Task: estimate the r2SCAN meta-GGA result for Zr2Si (space group I4/mmm).
Answer: unit cell volume (12 atoms) 234.0 Å³ and volume per atom 19.50 Å³

Q: What does DFT (PBEsol) give for AlPb (space group P4/mmm)?
A: The cell volume is 48.26 Å³ and the number of atoms in the cell is 2.

Q: What does r2SCAN-L give for cubic HfFeRhAl (space group No. 216)?
A: The unit cell volume is 230.4 Å³ and the number of atoms in the cell is 16.

Task: estimate the r2SCAN+rVV10 result for C4H9CaCl2N3O11 (space group P-1).
Answer: conventional cell volume 610.2 Å³, number of atoms in the cell 60 and volume per atom 10.17 Å³

Q: What does revPBE give for Heusler Co₂MnSi?
A: The cell volume is 181.3 Å³, the number of formula units Z is 4 and the volume per atom is 11.33 Å³.

Q: What does HSE06 hybrid DFT give for Cs3Au2Cl (space group Immm)?
A: The unit cell volume (12 atoms) is 583.8 Å³.

Task: estimate the r2SCAN+D3(BJ)-ATM+SOC result for trigonal Zn₅CdTe₆ (space group No. 157).
Answer: unit cell volume 350.4 Å³ and number of atoms in the cell 12

Task: estimate the DFT (PBEsol) result for tetragonal TaMo₃ (space group No. 123).
Answer: conventional cell volume (4 atoms) 63.29 Å³ and volume per atom 15.82 Å³

Task: estimate the DFT (PBEsol) result for tetragonal NiSi (space group No. 123).
Answer: volume of the conventional unit cell (Z = 1) 21.98 Å³ and volume per atom 10.99 Å³

Task: estimate the SevenNet-0+D3(BJ) (machine-learned potential) result for monoclinic Al₃GaB₂P₆ (space group No. 6).
Answer: volume of the unit cell 203.6 Å³ and number of atoms in the cell 12

Q: What does r2SCAN meta-GGA give for CaZrO3 (space group R3c)?
A: The conventional cell volume (hexagonal axes) is 399.1 Å³ and the number of atoms in the cell is 30.

Q: What does DFT (PBE) give for cubic CsSrF₃ (space group No. 221)?
A: The unit-cell volume (Z = 1) is 112.3 Å³ and the volume per atom is 22.47 Å³.

Task: estimate the r2SCAN meta-GGA result for orthorhombic Ir₂RhPt (space group No. 25).
Answer: volume of the unit cell 57.31 Å³, number of formula units Z 1 and volume per atom 14.33 Å³

Q: What does r2SCAN meta-GGA give for orthorhombic Mg₂TaN₃ (space group No. 36)?
A: The volume of the conventional unit cell (24 atoms) is 316.3 Å³.

Q: What does PET-MAD-S 1.6 (machine-learned potential) give for AuCu2In4 (space group C2/m)?
A: The volume of the unit cell is 289.2 Å³ and the number of formula units Z is 2.

Task: estimate the DFT (PBEsol) result for orthorhombic FeMnB (space group No. 46).
Answer: unit cell volume 101.5 Å³ and number of formula units Z 4

Task: estimate the DFT (PBE) result for orthorhombic ZrTiS₄ (space group No. 18).
Answer: unit cell volume 253.8 Å³ and number of formula units Z 2

Q: What does LDA+U give for tetragonal ZrSnO₄ (space group No. 141)?
A: The unit cell volume is 310.3 Å³ and the number of atoms in the cell is 24.

Task: estimate the BEEF-vdW result for Sr2Ir2GaSi (space group P4mm).
Answer: conventional cell volume 141.5 Å³, number of formula units Z 1 and volume per atom 23.58 Å³

Task: estimate the MACE-MPA-0+D3(BJ) (machine-learned potential) result for monoclinic HfCl₄ (space group No. 13).
Answer: volume of the unit cell 277.9 Å³ and number of formula units Z 2

Task: estimate the r2SCAN meta-GGA result for cubic MgTiCo₄ (space group No. 216).
Answer: unit cell volume 306.0 Å³, number of formula units Z 4 and volume per atom 12.75 Å³

Task: estimate the DFT (PBEsol) result for hexagonal Ti₃Ir₂CoAl₃ (space group No. 189).
Answer: unit cell volume 129.6 Å³, number of atoms in the cell 9 and volume per atom 14.40 Å³

Q: What does PET-OMat-S (machine-learned potential) give for rhombohedral TaAlCo₃Cu (space group No. 160)?
A: The volume of the conventional unit cell (hexagonal axes, Z = 3) is 224.1 Å³.

Task: estimate the DFT (PBEsol) result for orthorhombic BaTe₂O₆ (space group No. 63).
Answer: volume of the unit cell 527.4 Å³, number of atoms in the cell 36 and volume per atom 14.65 Å³

Q: What does DFT (PBEsol) give for monoclinic La₆SbBi₅ (space group No. 12)?
A: The unit cell volume is 837.8 Å³, the number of formula units Z is 2 and the volume per atom is 34.91 Å³.

Task: estimate the r2SCAN+rVV10 result for triclinic HfSnWSe₆ (space group No. 1).
Answer: unit cell volume 1787 Å³ and number of atoms in the cell 72

Task: estimate the r2SCAN meta-GGA result for w-BN.
Answer: cell volume V (4 atoms) 23.58 Å³

Q: What does r2SCAN meta-GGA give for rock-salt MgS (space group No. 225)?
A: The unit cell volume is 140.1 Å³ and the number of atoms in the cell is 8.

Q: What does PET-OMAD-S (machine-learned potential) give for tetragonal KBaSeI (space group No. 123)?
A: The unit cell volume (Z = 1) is 152.1 Å³ and the volume per atom is 38.02 Å³.

Task: estimate the r2SCAN meta-GGA result for tetragonal HfCuGe (space group No. 139).
Answer: conventional cell volume 190.8 Å³ and number of formula units Z 4

Q: What does optPBE-vdW give for Ta2Nb3VN6 (space group P-6m2)?
A: The cell volume (Z = 1) is 126.3 Å³.

Task: estimate the DFT (PBEsol) result for monoclinic Ti₂GeO₆ (space group No. 5).
Answer: cell volume V (Z = 2) 300.7 Å³